DFT results

Crystal & Space group & Functional & Result \\
\hline
Ca$_6$Zn$_2$In & P$\bar{6}$2m & r²SCAN+rVV10 & unit cell volume (9 atoms) 277.3 Å³; volume per atom 30.81 Å³ \\
MnIrBr6 & C2, no. 5 & r²SCAN & unit cell volume 450.7 Å³; number of atoms in the cell 16 \\
RbKHgP & P6$_3$mc & HISS & unit cell volume 254.0 Å³; number of formula units Z 2; volume per atom 31.75 Å³ \\
Ga$_3$Al$_2$InN$_6$ & P31m & PBE+D3(BJ) & unit cell volume 140.7 Å³; number of atoms in the cell 12 \\
MgAg2Al & Fm-3m & PET-MAD-S 1.6 (machine-learned potential) & unit cell volume (Z = 4) 270.5 Å³; volume per atom 16.91 Å³ \\
W2Ru6SiGe3 & I4mm & PBEsol & unit-cell volume 325.5 Å³; number of formula units Z 2; volume per atom 13.56 Å³ \\
AuAg$_4$Sn & P$\bar{1}$ & PET-MAD-S 1.6 (machine-learned potential) & unit cell volume 110.9 Å³; number of atoms in the cell 6; volume per atom 18.49 Å³ \\
Hf$_5$Te & C2/m & r²SCAN & cell volume V (12 atoms) 265.9 Å³ \\
Ca$_3$Ga$_2$P$_4$ & C2/c & r²SCAN+rVV10 & conventional cell volume 793.1 Å³; number of atoms in the cell 36 \\
RuPd$_3$ & Pm$\bar{3}$m & PET-OMat-S (machine-learned potential) & unit cell volume 59.49 Å³; number of atoms in the cell 4 \\
ZnSc$_2$Se$_4$ & Pnma & r²SCAN & unit cell volume 666.1 Å³; number of atoms in the cell 28; volume per atom 23.79 Å³ \\
Rb$_3$NiO$_2$ & P4$_2$/mnm & SevenNet-0 (machine-learned potential) & unit-cell volume 302.5 Å³; number of atoms in the cell 12 \\
cubic SrRuO$_3$ & Pm$\bar{3}$m & r²SCAN-L & volume of the conventional unit cell 61.90 Å³; number of formula units Z 1 \\
TiPdGe & Pnma & PBEsol & unit cell volume (12 atoms) 182.0 Å³; volume per atom 15.16 Å³ \\
SrPbCdO$_2$ICl & Cm & MS-B86bl & conventional cell volume 366.5 Å³; number of formula units Z 2; volume per atom 26.18 Å³ \\
Sn$_2$Ge$_3$O$_8$ & C2/m & r²SCAN & cell volume V (26 atoms) 390.3 Å³ \\